Simulation summary

crystal	space group	functional	mean distance from the Hg site to its 4 nearest neighbours [Å]
Hg6S3SeTe2	Cm	PBEsol	2.667